r²SCAN+rVV10 gives LaCuOS(001) deposited on Ge(100) a shortest nearest-neighbor distance across the interface of 2.43 angstrom and an interface dipole of -0.316 eV.
r²SCAN+rVV10 shifted to the HSE06 gap predicts that RbZnRuBr6 [P312] has a static index of refraction (electronic only) of 1.98, a high-frequency dielectric constant of 3.90, an index of refraction at 589 nm of 1.92, a long-wavelength Δn of 0.137, a Δn(589 nm) of 0.148 and a direct absorption onset at α = 1 μm⁻¹ of 1.89 eV.
rVV10 predicts that C12H18Cd2Cl4N6S2 [P-1] (remark: doubtful) has a harmonic mean of the directional hole effective masses of 6.325 m₀.
DFT (r2SCAN) gives Sc2ZrRh3Ge3 [Amm2] a mean atoms-in-molecules (AIM) charge on Sc of 1.60 e, a mean atoms-in-molecules (AIM) charge on Zr of 1.65 e, a mean atoms-in-molecules (AIM) charge on Rh of -0.89 e and a mean atoms-in-molecules (AIM) charge on Ge of -0.73 e.
r²SCAN+rVV10 gives La5GeBi2 [Pbam] a ΔE_f of -0.97 eV/atom.
r²SCAN+U predicts that the (010) surface of Na2NiCrF7 [Imma] (ending in NiF (out of NaNiF) over 2 F, from the bulk band edges) has a surface ionization potential of 6.07 eV.
DFT (r2SCAN) gives La2GaSbO7 [Imma] (600 K) a grain-interior phonon thermal conductivity parallel to a at 100 nm grain size of 1.6 W/m-K, a κ_L along b in a single 100 nm grain of 1.9 W/m-K and a c-axis lattice thermal conductivity of a single 100 nm grain of 1.6 W/m-K.
DFT (r2SCAN) gives RuCuZnGa [Pmmm] a mean atoms-in-molecules (AIM) charge on Ru of -0.59 e, a mean atoms-in-molecules (AIM) charge on Cu of -0.09 e, a mean atoms-in-molecules (AIM) charge on Zn of 0.31 e and a mean atoms-in-molecules (AIM) charge on Ga of 0.37 e.